{"formula": "Ti3MoC4", "sg": "R-3m", "xc": "r²SCAN+DMFT at 600 K with a fixed double counting", "proportion of states on the magnetic ions at the poorer edge of the DMFT band gap, defined as 0 if the gap is absent or set by a broad band [%]": 0.00, "electronic heat capacity coefficient by DMFT [mJ/(mol K²)]": 4.56}
{"formula": "tetragonal Co6AlSi", "sg": "P4/mmm, No. 123", "xc": "PBEsol+DMFT at 600 K with a fixed double counting", "proportion of states on the magnetic ions at the poorer edge of the DMFT band gap, defined as 0 if the gap is absent or set by a broad band [%]": 0.00, "electronic heat capacity coefficient by DMFT [mJ/(mol K²)]": 194.4}
{"formula": "Ti2SiC MAX phase", "xc": "r²SCAN+DMFT at 600 K with a fixed double counting", "proportion of states on the magnetic ions at the poorer edge of the DMFT band gap, defined as 0 if the gap is absent or set by a broad band [%]": 0.00, "electronic heat capacity coefficient by DMFT [mJ/(mol K²)]": 4.48}
{"formula": "tetragonal Ni2PdCu2", "sg": "I4/mmm, No. 139", "case": "double counting: fixed, bands: r2scan, kelvin: 600", "xc": "r²SCAN+DMFT at 600 K with a fixed double counting", "proportion of states on the magnetic ions at the poorer edge of the DMFT band gap, defined as 0 if the gap is absent or set by a broad band [%]": 0.00, "electronic heat capacity coefficient by DMFT [mJ/(mol K²)]": 33.0}